Calculated properties

formula	symmetry	functional	result
Ba2Sr2Hf3ZrO12	P4mm	MACE-MPA-0+D3(BJ) (machine-learned potential)	cell volume V 288.7 Å³; number of atoms in the cell 20
Cs2K2BeBi2	R3m	r2SCAN+SOC	cell volume V (hexagonal axes) 1015 Å³; number of atoms in the cell 21
Mg4AsPN6	Cm	PET-OMAD-S (machine-learned potential)	cell volume V (Z = 2) 276.3 Å³; volume per atom 11.51 Å³
Sn4Se3S	Pmn2_1	r2SCAN+rVV10	cell volume V 432.6 Å³; number of formula units Z 2